Simulation summary

We ran r²SCAN on OsTiP (space group P6̄2m) and found that its share of sunlight that a flat surface absorbs is 46 %, its plasmonic quality −ε1/ε2 at 633 nm is 0.00, its reflectance at 633 nm is 52 %, its transmittance of daylight through a film 10 nm thick is 18 % and its contrast of the reflectance between polarisations at 633 nm is 3 points. When Nb₄BaO₆ (space group P4/mmm) is calculated with r²SCAN+rVV10, the share of sunlight that a flat surface absorbs is 59 %, the plasmonic quality −ε1/ε2 at 633 nm is 0.00, the reflectance at 633 nm is 42 % and the transmittance of daylight through a film 10 nm thick is 37 %. We ran r²SCAN+rVV10 on γ-platinum dibismuthide and found that its share of sunlight that a flat surface absorbs is 36 %. When TiWC2 (space group R-3m) is calculated with r²SCAN, the share of sunlight that a flat surface absorbs is 40 %, the plasmonic quality −ε1/ε2 at 633 nm is 0.14, the reflectance at 633 nm is 47 %, the contrast of the reflectance between polarisations at 633 nm is 6 points, the ratio of the second-greatest to the greatest of the three principal plasma energies is 1 and the transmittance of daylight through a film 10 nm thick is 37 %.